Simulation summary

| formula | symmetry | theory | remark | result |
|---|---|---|---|---|
| SiSe2 | #194 | HSE06+D3(BJ) | doubtful: it relaxed to a cell whose proportions differ from the given one's by over 8% | volume of the unit cell (6 atoms) 118.2 Å³; volume per atom 19.70 Å³ |
| La2Ir2O7 | #36 | DFT-r2SCAN | - | volume of the unit cell (44 atoms) 572.4 Å³ |
| Sc6ZrTiO2 | #8 | DFT-r2SCAN | - | volume of the unit cell 372.1 Å³; number of atoms in the cell 20 |
| Pt2Sn3Sb3 | #148 | DFT-r2SCAN | - | volume of the unit cell (hexagonal axes, Z = 6) 1258 Å³ |
| Cu3Au-type Pt3Pb | - | DFT-PBEsol | - | volume of the unit cell 66.98 Å³; number of formula units Z 1 |
| Sc3ZrC2SbHF | P63mc | DFT-r2SCAN | - | volume of the unit cell 258.5 Å³; number of atoms in the cell 18 |
| CsFeO2 | #122 | r²SCAN+U | - | volume of the unit cell 296.6 Å³; number of formula units Z 4 |
| BiNbO4 | #88 | SevenNet-0 (machine-learned potential) | - | volume of the unit cell (24 atoms) 332.2 Å³ |
| KHg(BC3N3)(CN) | P21/c | DFT-r2SCAN | - | volume of the unit cell (44 atoms) 846.6 Å³ |
| HfPd3 | #166 | DFT-r2SCAN | - | volume of the unit cell (hexagonal axes) 568.4 Å³; number of atoms in the cell 36 |
| 1T-TaSe2 | P-3m1 | optB88-vdW | - | volume of the unit cell 68.40 Å³; number of formula units Z 1; volume per atom 22.80 Å³ |
| NaAg2 | #227 | DFT-PBEsol | - | volume of the unit cell 484.0 Å³; number of formula units Z 8 |
| Ti8CoOs3 | #123 | DFT-r2SCAN | - | volume of the unit cell 181.6 Å³; number of atoms in the cell 12 |
| MnGa6 | P21/m | DFT-r2SCAN | - | volume of the unit cell (Z = 2) 245.3 Å³ |
| Ge2SnSSe2 | #164 | mBEEF | - | volume of the unit cell (Z = 1) 138.8 Å³ |
| Ca3Pt2P4 | #12 | DFT-r2SCAN | - | volume of the unit cell 349.4 Å³; number of atoms in the cell 18 |